Computed values

SevenNet-0 (machine-learned potential) gives MgPb2SeTe2 in Immm a volume of the unit cell of 370.1 Å³ and a number of atoms in the cell of 12.
WC predicts that Na2PdI6 in Fm-3m has a volume of the unit cell (36 atoms) of 1274 Å³ and a volume per atom of 35.38 Å³.
r²SCAN gives TcAl2 in P6222 a volume of the unit cell of 128.2 Å³, a number of atoms in the cell of 9 and a volume per atom of 14.24 Å³.
GGA-PBEsol gives Sr2ZnO2Br2 in C2/m a volume of the unit cell (Z = 2) of 298.1 Å³ and a volume per atom of 21.29 Å³.